Computed values

Within DFT (r2SCAN), the (110) facet of B2 HfRu (Pm-3m, No. 221) (HfRu-terminated, with HfRu beneath) is found to have a surface energy of 2.5 J/m².
Within DFT (r2SCAN), the (311) facet of intermetallic Fe₃Co (P4/mmm, No. 123) is found to have a surface energy of 2.8 J/m².
Within DFT (PBEsol), the (10-12) facet of chromium silicide (Cr₅Si) (P-3m1, No. 164) (spin-unpolarized) is found to have a surface energy of 3.4 J/m².
Within hybrid DFT (HSE06), the (100) surface of BaNiGa3 (I4mm) (8.8 Å film) (remark: doubtful: it includes the strain energy of another functional's geometry) is found to have a surface energy of 0.8 J/m².